Within rev-vdW-DF2, magnesium bromide in P-3m1, trigonal is found to have a unit cell volume (3 atoms) of 80.22 Å³ and a volume per atom of 26.74 Å³. aluminum titanium molybdenum nitride (Al3TiMo6N12) in P312, trigonal was studied in r²SCAN, where its unit cell volume (Z = 1) equals 215.4 Å³. Within GGA-PBEsol, ordered Ta0.5Nb0.5 in P21/m, monoclinic is found to have a unit cell volume (4 atoms) of 70.39 Å³. ordered TiSe0.5S0.5 in Pmm2, orthorhombic was studied in SevenNet-l3i5 (machine-learned potential), where its unit cell volume equals 65.57 Å³ and its number of atoms in the cell equals 4. Within LDA, Al4NAs3 in Amm2 is found to have a unit cell volume of 299.0 Å³, a number of atoms in the cell of 16 and a volume per atom of 18.69 Å³. Within HSE06+D3(BJ), ordered PtS0.25Se1.5Te0.25 in P3m1, trigonal (remark: doubtful: it relaxed to a cell whose proportions differ from the given one's by over 8%) is found to have a unit cell volume (12 atoms) of 230.3 Å³ and a volume per atom of 19.20 Å³. Ag2Al2Te3Se in C2, monoclinic was studied in r2SCAN+rVV10, where its unit cell volume equals 458.6 Å³ and its number of formula units Z equals 2. Within GGA-PBEsol, Cu3AsS4 in Fmm2, orthorhombic is found to have a unit cell volume of 570.1 Å³ and a number of atoms in the cell of 32. Within GGA-PBE, Cr3B2Ge in P63/mmc, hexagonal is found to have a unit cell volume (12 atoms) of 127.9 Å³. Within r2SCAN+D4, LaBiO2Se in P21/m is found to have a unit cell volume of 210.0 Å³, a number of atoms in the cell of 10 and a volume per atom of 21.00 Å³. HfCo3Zn2 intermetallic in P4/mmm, tetragonal was studied in r²SCAN (remark: doubtful), where its unit cell volume (6 atoms) equals 79.32 Å³. CrAu5 intermetallic in Cmmm, orthorhombic was studied in r²SCAN, where its unit cell volume equals 207.1 Å³, its number of formula units Z equals 2 and its volume per atom equals 17.26 Å³. Within GGA-PBEsol, Y6SbO12 in R-3, rhombohedral is found to have a unit cell volume (hexagonal axes, 57 atoms) of 762.2 Å³. chlorosilane in Cmc21, orthorhombic was studied in optB86b-vdW, where its unit cell volume equals 332.2 Å³, its number of formula units Z equals 4 and its volume per atom equals 16.61 Å³. Within HSE, Fe2NiPd intermetallic in Cmmm, orthorhombic is found to have a unit cell volume (Z = 2) of 103.9 Å³. SrGeP2 in I-42d, tetragonal was studied in SevenNet-0 (machine-learned potential), where its unit cell volume equals 388.0 Å³ and its number of atoms in the cell equals 16. silver telluride (AgTe) in F-43m, cubic was studied in PET-OMat-S (machine-learned potential), where its unit cell volume (Z = 4) equals 254.0 Å³ and its volume per atom equals 31.75 Å³. silver copper sulfide (AgCuS4) in P2/m, monoclinic was studied in r2SCAN+rVV10, where its unit cell volume equals 107.2 Å³, its number of atoms in the cell equals 6 and its volume per atom equals 17.87 Å³. Within PET-OMAD-S (machine-learned potential), SnSi3C4 in P3m1, trigonal is found to have a unit cell volume of 93.40 Å³ and a number of formula units Z of 1. Within LDA, zinc blende gallium antimonide in F-43m, cubic is found to have a unit cell volume (Z = 4) of 225.5 Å³ and a volume per atom of 28.19 Å³. Within r²SCAN, tetragonal rutile stannic oxide is found to have a unit cell volume of 72.52 Å³ and a number of formula units Z of 2. Ge2HfSnO6 in P4/mmm, tetragonal was studied in GGA-PBE, where its unit cell volume equals 135.4 Å³ and its number of atoms in the cell equals 10. Within r²SCAN, BaIrGa3 intermetallic in Cmcm, orthorhombic is found to have a unit cell volume (Z = 4) of 441.4 Å³ and a volume per atom of 22.07 Å³. Within GGA-PBEsol, KMgSbBr4Cl2 in C2 is found to have a unit cell volume (18 atoms) of 584.0 Å³.